Within PET-OMAD-S (machine-learned potential), AgSn in Cmcm (remark: doubtful: it relaxed to a cell whose proportions differ from the given one's by over 8%) is found to have a unit cell volume (Z = 4) of 168.1 Å³.

Within r2SCAN, MoP2 (molybdenum diphosphide) in Cmc2_1, orthorhombic is found to have a volume of the unit cell (12 atoms) of 177.0 Å³.

Within PET-OMat-S (machine-learned potential), Nb5CrC3N3 in P3m1 is found to have a conventional cell volume of 130.8 Å³ and a number of atoms in the cell of 12.

CuGeAsTe in R3m, rhombohedral was studied in PBEsol, where its cell volume (hexagonal axes, 12 atoms) equals 290.9 Å³.

Within PBE+D3(BJ), BaHg2SnO5 in P3m1, trigonal is found to have a conventional cell volume of 134.6 Å³ and a number of formula units Z of 1.

Within r2SCAN, La2NiZnB in P4/mmm is found to have a unit cell volume of 112.2 Å³, a number of atoms in the cell of 5 and a volume per atom of 22.45 Å³.

Within r2SCAN, Mg7Pt2Au2 in I4/mmm is found to have a conventional cell volume of 386.8 Å³ and a number of formula units Z of 2.

Within PBE, monoclinic hafnium oxide in P2_1/c, monoclinic is found to have a unit cell volume of 142.0 Å³ and a number of atoms in the cell of 12.

Ca6Mg2CN in P4/mmm, tetragonal was studied in PBEsol, where its unit cell volume (10 atoms) equals 254.4 Å³ and its volume per atom equals 25.44 Å³.

Hf3Ir5 in Pbam was studied in PBEsol, where its cell volume equals 257.6 Å³ and its number of formula units Z equals 2.

Cs2SnBr2Cl2I2 in Fmmm, orthorhombic was studied in r2SCAN, where its volume of the conventional unit cell equals 1388 Å³ and its number of atoms in the cell equals 36.

InAl2P3 in I-4m2, tetragonal was studied in PET-OMAD-S (machine-learned potential), where its unit-cell volume (Z = 2) equals 263.7 Å³.

CsRbI2 in R-3m was studied in HSE06, where its unit-cell volume (hexagonal axes) equals 671.0 Å³ and its number of atoms in the cell equals 12.

Sn4Ta4TeSe3 in I4mm, tetragonal was studied in HSE06+D3(BJ), where its unit cell volume (24 atoms) equals 514.3 Å³.

Within r2SCAN, Mg2Mn2C3 in C2/m, monoclinic is found to have a volume of the conventional unit cell (Z = 2) of 157.5 Å³ and a volume per atom of 11.25 Å³.

KCoZr2F11 in C2/m, monoclinic was studied in PBE+U, where its unit cell volume equals 473.4 Å³ and its number of atoms in the cell equals 30.

Sn13C in I-4m2, tetragonal was studied in PBEsol, where its unit cell volume (28 atoms) equals 886.2 Å³.

Within PET-MAD-S 1.6 (machine-learned potential), MgZn2Te3 in P3m1, trigonal is found to have a conventional cell volume of 180.9 Å³, a number of formula units Z of 1 and a volume per atom of 30.14 Å³.

Within PET-OMat-S (machine-learned potential), MgK2SiTeSe3 in Cm, monoclinic is found to have a volume of the conventional unit cell of 474.6 Å³ and a number of formula units Z of 2.

Within r2SCAN, ZrCu5Ga in P4/mmm is found to have a conventional cell volume (7 atoms) of 101.7 Å³ and a volume per atom of 14.53 Å³.

Within r2SCAN+U+rVV10, CoSnF7 in P2_1, monoclinic is found to have a unit cell volume of 212.4 Å³ and a number of atoms in the cell of 18.

Within r2SCAN, Ga4Ge2O8(OH)F3 in Pc, monoclinic is found to have a unit cell volume (Z = 2) of 394.8 Å³.

Within PBEsol, TiNi2SiGe in Fmm2, orthorhombic is found to have a cell volume of 263.1 Å³ and a number of formula units Z of 4.

Within PBEsol, HfV2N in P4/nmm, tetragonal is found to have a cell volume V of 100.1 Å³ and a number of atoms in the cell of 8.

Within PBE, SnO2 (tin dioxide) in P3_121, trigonal is found to have a unit cell volume of 164.8 Å³, a number of formula units Z of 3 and a volume per atom of 18.31 Å³.

Within PET-OMAD-S (machine-learned potential), CaNi2Si2 in I4/mmm, tetragonal is found to have a unit cell volume (10 atoms) of 148.9 Å³ and a volume per atom of 14.89 Å³.

Within r2SCAN, LiYCo2Ni2 in Imm2, orthorhombic is found to have a cell volume (Z = 2) of 166.7 Å³.

Ba7Sb3O2 in I4/mmm was studied in r2SCAN, where its unit cell volume (Z = 2) equals 829.2 Å³.

Within r2SCAN, TmMoO4Br in C2/m is found to have a volume of the unit cell of 478.5 Å³, a number of atoms in the cell of 28 and a volume per atom of 17.09 Å³.

Within r2SCAN, Mn4Fe5Ga2Ge3 in Cmmm is found to have a unit cell volume of 370.2 Å³, a number of atoms in the cell of 28 and a volume per atom of 13.22 Å³.

Within r2SCAN+D3(BJ), PS2 in C2, monoclinic is found to have a unit cell volume (24 atoms) of 552.5 Å³ and a volume per atom of 23.02 Å³.

Within HSE06+D3(BJ), TaNbCSe2 in C2/m is found to have a cell volume V of 323.9 Å³ and a number of formula units Z of 4.